CoTl5F8 (space group #166) by PBE+U → volume of the unit cell (hexagonal axes) 947.5 Å³, number of formula units Z 3
ferroelectric sodium nitrite by PBEsol → unit-cell volume (8 atoms) 106.1 Å³, volume per atom 13.26 Å³